Computed values

DFT (r2SCAN) run on CoRhSi [P4/nmm] finished: interband ε2 (3 eV) = 16, interband ε2 (5 eV) = 8.9
DFT (r2SCAN) run on La2Pd3AgSn4 [P-4m2] finished: field gradient Vzz (La) = 4.59 ×10²¹ V/m², field gradient's asymmetry (La) = 0.28, quadrupole coupling size (La) = 22.9 MHz, highest NQR line (La) = 4.86 MHz, field gradient Vzz (Ag) = -1.59 ×10²¹ V/m², field gradient's asymmetry (Ag) = 0.00
hybrid DFT (HSE06) run on SrMg2V2O8 [I4_1cd] finished: computed band gap = 5.2 eV
r2SCAN+rVV10 run on PdAu2Te4 [Imma] finished: states at the Fermi level per eV per atom of its element (Pd 4d) = 0.35, states at the Fermi level per eV per atom of its element (Au 5d) = 0.18, states at the Fermi level per eV per atom of its element (Te 5s) = 0.026, states at the Fermi level per eV per atom of its element (Te 5p) = 0.65